Calculated properties

Formula, Space group, System, Method, Remark, Result
GeMgP2, "I-42d, No. 122", "P vacancy defect, at the chemical potential limit most favorable to the defect", r2SCAN with HSE06 band edges, further charges may be stable, E_form at the VBM (q = -3) 8.52 eV
MgScZn2, "Cmcm, No. 63", -, r2SCAN meta-GGA, -, "energy width ΔE of the hyperbolic window 0.00 eV; mean ε2 over 800–2500 nm (interband only, no Drude term) 35"
Cs2CuF4, "Cmce, No. 64", -, r2SCAN+U, -, ⟨V_Bader⟩(Cs) 34.0 Å3; ⟨V_Bader⟩(Cu) 9.5 Å3; ⟨V_Bader⟩(F) 14.5 Å3
NiO7P2, "P-1, No. 2", -, r2SCAN+U, -, shortest P–O bond length 1.52 Å; shortest Ni–O bond length 1.84 Å
IrMg6Rh, "Pmm2, No. 25", -, r2SCAN meta-GGA, -, Vzz at the Rh nucleus 1.46 ×10²¹ V/m²
Y6TeSe5, C2/m, -, HSE06 hybrid DFT, -, calculated band gap 0.00 eV
BaIrAgGa2, P4/mmm, -, r2SCAN meta-GGA, -, B0 80 GPa
IrNPdSr2, "P4/mmm, No. 123", -, r2SCAN meta-GGA, -, real dielectric function ε1(633 nm) -0.33; imaginary permittivity ε″ at 633 nm 10
C2CaCoRu, "I-4m2, No. 119", -, r2SCAN meta-GGA, -, "mean ε2 over 800–2500 nm (interband only, no Drude term) 14"
GaS5ScSr2, "Cmc2_1, No. 36", "N incorporated on the S sublattice, 4a position with (x, y, z) = (0, 0.05, 0.64)", r2SCAN with HSE06 band edges, -, (0/-) level relative to the valence band maximum 0.91 eV; (0/-) level's depth below the conduction band minimum 2.02 eV
CoIn2 in contact with AlN(0001), -, -, r2SCAN with HSE06 band edges, this method failed its lab check, barrier height ΦBn 1.97 eV; barrier height ΦBp 3.63 eV
O3PRb, "Pnma, No. 62", -, r2SCAN meta-GGA, -, electron DOS mass mde 0.51 m0; effective density of states in the conduction band at 300 K 9.2e+18 cm^-3; CB1–CB2 separation 0.91 eV; effective mass of a hole (m*h) 7.0 m0; valence band DOS mass 13 m0; effective density of states at the valence band edge at 300 K 1.2e+21 cm^-3
C7H8OS2, "Pca2_1, No. 29", -, r2SCAN+rVV10, -, formation enthalpy -0.06 eV atom⁻¹
Sb4Sn, "R-3m, No. 166", -, r2SCAN+rVV10, -, formation enthalpy 0.03 eV atom⁻¹
BiCsSSe, "R3m, No. 160", "biaxial ε∥ = -0.8%, (0001) plane", DFT-LDA, doubtful, orientationally averaged effective hole mass (harmonic average) 0.578 m0
alpha-NaO3V, -, -, r2SCAN meta-GGA, -, crystal cohesive energy 5.35 eV atom⁻¹